Li9Cr2F15 (space group P-1) | r²SCAN+U | conventional cell volume (26 atoms): 244.1 Å³ | volume per atom: 9.390 Å³
Ga3AlNAs3 (space group R3m) | GGA-PBEsol | cell volume V (hexagonal axes, Z = 3): 476.5 Å³
KZn4As3 (potassium zinc arsenide) (space group R-3m) | r²SCAN | volume of the conventional unit cell (hexagonal axes): 523.4 Å³ | number of atoms in the cell: 24
Zr2Al intermetallic (space group P-62m) | GGA-PBEsol | conventional cell volume: 122.7 Å³ | number of formula units Z: 2 | volume per atom: 20.45 Å³
KBaBiCl6 (potassium barium bismuth chloride) (space group P-31c) | r²SCAN+rVV10 | unit cell volume (18 atoms): 607.5 Å³ | volume per atom: 33.75 Å³
CsInSe2 (space group I4/mcm) | r²SCAN+rVV10 | volume of the unit cell: 523.0 Å³ | number of formula units Z: 4
TaTe4 (tantalum telluride) (space group P4/mcc) | optPBE-vdW | unit cell volume (10 atoms): 308.8 Å³
La2AgAs2O (space group C2/m) | HSE06 | unit cell volume (24 atoms): 537.2 Å³
rock-salt CsF (space group Fm-3m) | PET-OMAD-S (machine-learned potential) | unit cell volume: 210.2 Å³ | number of formula units Z: 4 | volume per atom: 26.28 Å³
MgIn2Se4 (magnesium indium selenide) (space group R-3m) | PBE+D3(BJ) | unit cell volume (hexagonal axes): 567.9 Å³ | number of atoms in the cell: 21
InGa2 intermetallic (space group Imma) | r²SCAN | conventional cell volume (12 atoms): 253.6 Å³
TiTaF7 (titanium tantalum fluoride) (space group Fmmm) | r²SCAN+U+rVV10 | unit cell volume (72 atoms): 1124 Å³